{"formula": "Cs3VTe4", "sg": "P213, no. 198", "xc": "r2SCAN+rVV10", "magnetic moment [μB/formula unit]": 0.00}
{"formula": "Zr6CoTl2", "sg": "P-62m", "xc": "r²SCAN", "magnetic moment [μB per formula unit]": 1.58}
{"formula": "Fe6MnPt", "sg": "P4/mmm, no. 123", "xc": "GGA-PBEsol", "remark": "another spin order may be lower", "magnetic moment [μB per formula unit]": 16.26}
{"formula": "CrRu", "sg": "Pm-3m", "xc": "r2SCAN+SOC", "remark": "other calculations of this phase find no net moment", "total magnetic moment [μB per formula unit]": 2.16}
{"formula": "BaPbBr4", "sg": "C2/c", "xc": "r2SCAN+rVV10", "total magnetic moment [μB per formula unit]": 0.00}
{"formula": "Lu2NiO4", "sg": "Fmmm, no. 69", "xc": "r2SCAN+rVV10", "total spin moment [μB per formula unit]": 0.00}
{"formula": "Cr3H9S2O15", "sg": "P1", "xc": "r2SCAN+U+rVV10", "magnetic moment [μB per formula unit]": 0.00}
{"formula": "CsZn4As3", "sg": "P4/mmm", "xc": "r2SCAN+rVV10", "net magnetic moment [μB per formula unit]": 0.00}
{"formula": "CuSiSe2Cl", "sg": "Pmn21, no. 31", "xc": "r2SCAN+D4", "magnetic moment per formula unit [μB]": 0.00}
{"formula": "RbSiB3", "sg": "R-3m, no. 166", "xc": "r²SCAN", "magnetic moment [μB per formula unit]": 0.00}
{"formula": "UNiGa5", "sg": "P4/mmm, no. 123", "xc": "PBEsol+SOC", "remark": "not the ground state; doubtful", "net magnetic moment [μB/formula unit]": 0.46}
{"formula": "Rb2MoCl4Br2", "sg": "I4/mmm, no. 139", "xc": "LDA", "remark": "another spin order may be lower", "total spin moment [μB per formula unit]": 2.00}
{"formula": "Sr2FeScO5", "sg": "Ima2", "xc": "r2SCAN+U", "magnetic moment per formula unit [μB]": 0.00}
{"formula": "MoMn2C", "sg": "C2/c, no. 15", "xc": "r²SCAN", "total magnetic moment per formula unit [μB]": 0.00}
{"formula": "TaCoSi2", "sg": "Immm, no. 71", "xc": "r²SCAN", "magnetic moment [μB/formula unit]": 0.00}
{"formula": "CoFe3O6", "sg": "Cm", "xc": "HSE", "net moment per formula unit [μB]": 1.0}
{"formula": "LiNi6RhH10", "sg": "Cmmm, no. 65", "xc": "r²SCAN", "remark": "the magnetic order is undecided", "total magnetic moment [μB per formula unit]": 0.74}
{"formula": "Ba3CuRu2O9", "sg": "P21/m", "xc": "r²SCAN", "total magnetic moment [μB per formula unit]": 0.00}
{"formula": "LuSe2", "sg": "P4/nmm, no. 129", "xc": "vdW-DF-cx", "net moment per formula unit [μB]": 0.00}
{"formula": "Ca2PN3", "sg": "Cmc21, no. 36", "xc": "r²SCAN", "magnetic moment per formula unit [μB]": 0.00}
{"formula": "TaTiPd4Zn2", "sg": "Cmmm, no. 65", "xc": "HSE", "remark": "another spin order may be lower", "total magnetic moment per formula unit [μB]": 1.33}
{"formula": "V3MnB8", "sg": "P6/mmm, no. 191", "xc": "r²SCAN", "net moment per formula unit [μB]": 0.00}
{"formula": "Mg3In2P4", "sg": "P-42c, no. 112", "xc": "r²SCAN", "total magnetic moment per formula unit [μB]": 0.00}
{"formula": "AgZnGaSe3", "sg": "I-42d", "xc": "r²SCAN", "magnetic moment per formula unit [μB]": 0.00}